We ran DFT-r2SCAN on the point defect Hf_La (site 1 of 2) in La4MnOSe6 in P63mc, No. 186 (substitution level 1/8) (remark: doubtful) and found that its calculated energy gap between occupied and unoccupied states is 0.222 eV.
We ran optB88-vdW on In substituting for Ge (site 1 of 5) in Sn6Ge5Si5 in P3m1 (1 in 15) and found that its calculated energy gap between occupied and unoccupied states is 0.000 eV.